Within r²SCAN+rVV10, ordered Mg0.8Cd0.2Te in P3m1 is found to have an isochoric specific heat at 298 K of 0.278 J/(g K).
The (11-20) surface of CaMg2F6 in P-31m was studied in r²SCAN, where its surface energy equals 0.8 J/m².